Computed values

At the r2SCAN with HSE06 band edges level, Br on the Se site in YSc3Se6 in P21/m, No. 11 (site 2e at 0.45 0.25 0.11, in the growth that favours it most) shows a formation energy with Fermi level in mid gap of -0.58 eV.
According to r2SCAN with HSE06 band edges, Ba on Rb's site in Rb2PdF6 in Fm-3m (in the growth that favours it most) (remark: further charges may be stable; Its formation energy is below zero at every Fermi level, so either the crystal takes up this defect in bulk, or a competing phase that would limit it isn't listed) has a formation energy with Fermi level in mid gap of -0.54 eV.
At the r2SCAN with HSE06 band edges level, a vacant Cu site in Tb3Cu3Sb4 in I-43d, No. 220 (in the growth that favours it most) shows a formation energy with Fermi level in mid gap of 0.35 eV.
At the r2SCAN+rVV10 with HSE06 band edges level, S on the As site in ScAsS3 in Pnma, No. 62 (in the growth that favours it most) shows a formation energy with Fermi level in mid gap of 1.02 eV.
According to r2SCAN with HSE06 band edges, Dy on the Ga site in GaAl7O12 in R-3, No. 148 (in the growth that favours it most) has a formation energy with Fermi level in mid gap of 2.66 eV.
At the r2SCAN+rVV10 with HSE06 band edges level, Se on the S site in beta-GaS in P63/mmc, No. 194 (in the growth that favours it most) shows a formation energy with Fermi level in mid gap of 0.04 eV.
At the r2SCAN with HSE06 band edges level, a vacant Cu site in Cu2HfTe3 in C2/m, No. 12 (site 4i at 0.29 0 0.58, in the growth that favours it most) shows a formation energy with Fermi level in mid gap of -0.11 eV.
At the r2SCAN with HSE06 band edges level, Zn on the K site in KZn4P3 in R-3m, No. 166 (in the growth that favours it most) shows a formation energy with Fermi level in mid gap of 0.94 eV.
At the r2SCAN with HSE06 band edges level, interstitial O in La3SbO3 in C2/m (in the growth that favours it most) (remark: further charges may be stable) shows a formation energy with Fermi level in mid gap of -0.62 eV.
At the r2SCAN with HSE06 band edges level, Br on the S site in Sr2P2S6 in P21/c, No. 14 (site 4e at 0.36 0.5 0.26, in the growth that favours it most) shows a formation energy with Fermi level in mid gap of 1.54 eV.
According to r2SCAN+rVV10 with HSE06 band edges, a vacant S site in Tl3SbS3 in R3m, No. 160 (in the growth that favours it most) (remark: further charges may be stable) has a formation energy with Fermi level in mid gap of 1.05 eV.
According to r2SCAN with HSE06 band edges, Tb on the At site in GeAt4O12 in P-1, No. 2 (site 2i at 0.01 0.72 0.33, in equilibrium with the phases into which the crystal would decompose) (remark: further charges may be stable) has a formation energy with Fermi level in mid gap of 2.23 eV.
At the r2SCAN with HSE06 band edges level, a vacant B site in MgB12C2 in Imma, No. 74 (site 8h at 0 0.09 0.68, in the growth that favours it most) shows a formation energy with Fermi level in mid gap of 4.12 eV.
At the r2SCAN+rVV10 with HSE06 band edges level, a vacant Cd site in HgCdS2 in Pmn21, No. 31 (in the growth that favours it most) shows a formation energy with Fermi level in mid gap of 1.77 eV.
According to r2SCAN+rVV10 with HSE06 band edges, O on Se's site in trigonal Se in P3121 (in the growth that favours it most) has a formation energy with Fermi level in mid gap of 1.01 eV.
According to r2SCAN+rVV10 with HSE06 band edges, Ag on the Ca site in CaAgBi in P63mc, No. 186 (in the growth that favours it most) has a formation energy with Fermi level in mid gap of 0.37 eV.